Simulation summary

Compound & Space group & Theory & Remark & Result \\
\hline
MnFe4PdPt2 & Pmmm, no. 47 & MACE-MPA-0 (machine-learned potential) & - & unit cell volume (8 atoms) 109.6 Å³; volume per atom 13.70 Å³ \\
Be3ZnSe4 & P-43m & GFN1-xTB (tight binding) & - & unit-cell volume 149.6 Å³; number of atoms in the cell 8 \\
Tl2CeAg2S4 & C2/m & r2SCAN+rVV10 & - & unit-cell volume (18 atoms) 432.7 Å³ \\
Sr2CoVO6 & Fm-3m, no. 225 & PET-MAD-S 1.6 (machine-learned potential) & - & unit cell volume (40 atoms) 434.3 Å³ \\
Zr19N20 & R-3m, no. 166 & DFT (r2SCAN) & - & unit cell volume (hexagonal axes) 1423 Å³; number of atoms in the cell 117 \\
WReS3Te & P3m1, no. 156 & HSE06+D3(BJ) & - & unit cell volume (Z = 1) 107.0 Å³; volume per atom 17.84 Å³ \\
CrW3Sb8 & P422 & DFT (PBEsol) & not the ground state & unit cell volume 243.9 Å³; number of atoms in the cell 12; volume per atom 20.33 Å³ \\
CsBi2 & Fd-3m, no. 227 & DFT (LDA) & - & unit-cell volume 886.0 Å³; number of formula units Z 8 \\
ScInSe3 & P63mc, no. 186 & r2SCAN+rVV10 & - & volume of the conventional unit cell (Z = 2) 265.9 Å³ \\
NbNi4As2 & P42/mnm, no. 136 & DFT (r2SCAN) & - & cell volume V 177.7 Å³; number of atoms in the cell 14 \\
In2Te2Se & Imm2 & r2SCAN+rVV10 & - & cell volume (Z = 2) 338.0 Å³ \\
YRhGaAl4 & P4/mmm, no. 123 & DFT (r2SCAN) & - & unit cell volume (7 atoms) 125.2 Å³; volume per atom 17.88 Å³ \\
MoAu3 & R-3m, no. 166 & EAM (force field) & - & volume of the conventional unit cell (hexagonal axes, Z = 3) 204.7 Å³ \\
ZrB3 & R-3m, no. 166 & DFT (r2SCAN) & - & unit cell volume (hexagonal axes, 24 atoms) 265.9 Å³ \\
Ge2W & I4/mmm & DFT (PBEsol) & - & unit-cell volume 89.47 Å³; number of atoms in the cell 6 \\
GeSi4C & Imm2, no. 44 & hybrid DFT (HSE06) & - & volume of the unit cell 203.6 Å³; number of atoms in the cell 12; volume per atom 16.97 Å³ \\
YbAl2Si2 & P-3m1 & DFT (PBEsol) & - & unit cell volume (5 atoms) 97.45 Å³; volume per atom 19.49 Å³ \\
HfGeSi2O8 & Immm & PBEsol+U & - & volume of the unit cell (24 atoms) 226.8 Å³ \\
Cs2MnCl5 & P4/mmm & r2SCAN+U+rVV10 & - & unit cell volume 258.6 Å³; number of formula units Z 1 \\
CoSi & C2/m, no. 12 & vdW-DF3-opt2 & - & volume of the unit cell 96.88 Å³; number of formula units Z 4 \\
BaCuScTe3 & Cmcm, no. 63 & r2SCAN+rVV10 & - & unit cell volume (Z = 4) 695.5 Å³ \\
ordered Cs0.5K0.5SrCl3 & Pmc21, no. 26 & r2SCAN+rVV10 & - & unit cell volume 655.4 Å³; number of atoms in the cell 20; volume per atom 32.77 Å³ \\
CaBe2TeO6 & R-3 & DFT (r2SCAN) & - & conventional cell volume (hexagonal axes) 329.7 Å³; number of formula units Z 3 \\
Ag2AuAl & C2/m, no. 12 & DFT (r2SCAN) & - & cell volume 132.9 Å³; number of formula units Z 2 \\
ordered MgAl0.5Ga1.5O4 & Cm, no. 8 & MACE-MPA-0+D3(BJ) (machine-learned potential) & - & unit cell volume (28 atoms) 259.6 Å³ \\
V3Rh & Pm-3n & DFT (r2SCAN) & - & unit cell volume (Z = 2) 107.3 Å³; volume per atom 13.42 Å³ \\
Co4TiGe & P-6m2, no. 187 & DFT (PBEsol) & - & unit-cell volume 68.11 Å³; number of atoms in the cell 6; volume per atom 11.35 Å³ \\
Cu5(SeO3)4Cl2 & P21/c, no. 14 & r2SCAN+U & - & conventional cell volume (Z = 2) 688.6 Å³; volume per atom 14.97 Å³ \\
Ba3Sr2SnS6 & C2, no. 5 & PET-MAD-S 1.6 (machine-learned potential) & - & unit cell volume (Z = 2) 721.2 Å³ \\
YAl & Pm-3m, no. 221 & DFT (r2SCAN) & - & unit cell volume 46.72 Å³; number of formula units Z 1 \\
AgSe3I & Pmna, no. 53 & r2SCAN+rVV10 & - & unit cell volume 569.8 Å³; number of formula units Z 4 \\
Cs2ScInTe4 & C2, no. 5 & DFT (LDA) & - & unit cell volume 631.2 Å³; number of formula units Z 2; volume per atom 39.45 Å³ \\